First-principles data

## A15 V₃As
r2SCAN meta-GGA results
magnetic moment per formula unit: 0.00 μB

## Co₂TiO₆ (space group P2₁/c)
r2SCAN meta-GGA results
magnetic moment per formula unit: 2.00 μB

## CsScF₄ (space group P6̄2m)
r2SCAN meta-GGA results
magnetic moment per formula unit: 0.00 μB

## CsK2MnS4 (space group I-42m)
r2SCAN meta-GGA results
remark: another spin order may be lower
magnetic moment per formula unit: 2.0 μB

## CuGa₂AsSe₂ (space group I4̄m2)
r2SCAN meta-GGA results
magnetic moment per formula unit: 0.00 μB

## Li₂Ca₂MgSiN₄ (space group P2₁/m)
r2SCAN meta-GGA results
magnetic moment per formula unit: 0.00 μB

## VPdAu (space group Imm2)
DFT-LDA results
magnetic moment per formula unit: 0.00 μB

## Tl₂MnBr₄Cl₂ (space group I4/mmm)
DFT-LDA results
remark: other calculations of this phase find no net moment
magnetic moment per formula unit: 3.00 μB

## Rb₃Cu₃As₂ (space group R3̄m)
r2SCAN+rVV10 results
magnetic moment per formula unit: 0.00 μB

## Ni3Ag2Cu2 (space group C2/m)
HSE12s results
remark: doubtful: the cell isn't fully relaxed; another spin order may be lower
magnetic moment per formula unit: 2.97 μB

## LiNi3 (space group Pm-3m)
HSE06 hybrid DFT results
magnetic moment per formula unit: 1.86 μB

## Zr2ReOs (space group Fm-3m)
r2SCAN meta-GGA results
magnetic moment per formula unit: 0.00 μB

## CsBe2NpCl8 (space group R-3)
r2SCAN+rVV10 results
magnetic moment per formula unit: 4.00 μB

## MoOsZn₄ (space group F4̄3m)
r2SCAN meta-GGA results
magnetic moment per formula unit: 0.00 μB

## Zr₄MnAl₇ (space group Amm2)
DFT-LDA results
remark: another spin order may be lower
magnetic moment per formula unit: 2.08 μB

## AcSb₂ (space group C2/m)
r2SCAN+rVV10 results
magnetic moment per formula unit: 0.00 μB

## cubic BP
r2SCANh results
magnetic moment per formula unit: 0.00 μB

## PuAu₃ (space group Cmcm)
r2SCAN meta-GGA results
magnetic moment per formula unit: 0.00 μB

## PbFe₄O₂F₁₀ (space group Amm2)
r2SCAN+U results
magnetic moment per formula unit: 0.00 μB

## Fe₄RuSi₅ (space group R3̄m)
DFT (PBEsol) results
magnetic moment per formula unit: 0.00 μB

## FeIr₃Al₂ (space group P3̄m1)
DFT (PBEsol) results
magnetic moment per formula unit: 4.17 μB

## Eu₂ZnGe₂OS₆ (space group P4̄2₁m)
rev-vdW-DF2 results
remark: in its own antiferromagnetic order
magnetic moment per formula unit: 0.00 μB

## Co₂Pt₃Cu₇ (space group Cmmm)
r2SCAN+rVV10 results
remark: another spin order may be lower
magnetic moment per formula unit: 4.80 μB

## Li4MoPtSi2 (space group P-4m2)
r2SCAN meta-GGA results
magnetic moment per formula unit: 0.00 μB